Task: estimate the r²SCAN with HSE06 band edges result for the point defect La_{Hg} in orthorhombic Mg₃HgO₄ in No. 65 (in equilibrium with the phases into which the crystal would decompose) (remark: further charges may be stable).
Answer: formation energy at the VBM for charge state 0 2.24 eV

Q: What does r²SCAN+rVV10 with HSE06 band edges give for Cd on Y's site in CsYCdSe3 in Cmcm (in the growth that favours it most)?
A: The formation energy at the VBM for charge state +1 is 0.80 eV, the formation energy at the VBM for charge state 0 is 0.86 eV and the formation energy at the VBM for charge state -1 is 1.67 eV.